Simulation summary

With DFT-HSE06, we obtain for Br incorporated on the O sublattice (Br_O) (site 3 of 5) in K2MgH4Cr2O10 (P-1, triclinic) (1 in 20) (remark: doubtful: it includes the strain energy of another functional's geometry) a substitution energy of 1.7 eV.